Al5P4Sb (I-4m2) / DFT-r2SCAN / lowest zone-center optical phonon frequency (negative if imaginary) 72.59 cm^-1 / κ_l,avg (300 K) 35.30 W/m·K / basal-plane (⊥ c) lattice thermal conductivity at T = 300 K 44.73 W/m·K / Tr(κ_L)/3 at 300 K with zero isotopic mass variance 35.62 W/m·K
LaHBrI (R3m), on the lattice of LaFBrI / PET-MAD-S 1.6+D3(BJ) (machine-learned potential) / lowest zone-center optical phonon frequency (negative if imaginary) 74.90 cm^-1
KRb3Pt2H4 (P-4m2) / DFT-r2SCAN / lowest zone-center optical phonon frequency (negative if imaginary) 34.18 cm^-1 / average electronic part of the relative permittivity 3.220 / long-wavelength index of refraction (isotropic average) 1.794 / birefringence (n_e − n_o) -0.018
NiPt2Pd intermetallic (P4/mmm) / PET-OMat-S (machine-learned potential) / lowest zone-center optical phonon frequency (negative if imaginary) 77.11 cm^-1
RhIn2 intermetallic (Fddd) / PET-MAD-S 1.6 (machine-learned potential) / lowest zone-center optical phonon frequency (negative if imaginary) 47.38 cm^-1
NiAu2Sn2 intermetallic (P-6m2) / PET-OMat-S (machine-learned potential) / lowest zone-center optical phonon frequency (negative if imaginary) 24.36 cm^-1
beta-MoB (Cmcm) / MACE-MPA-0 (machine-learned potential) / lowest zone-center optical phonon frequency (negative if imaginary) 172.5 cm^-1
Ta2NbGa2 intermetallic (P4/mbm) / DFT-PBEsol / lowest zone-center optical phonon frequency (negative if imaginary) 76.64 cm^-1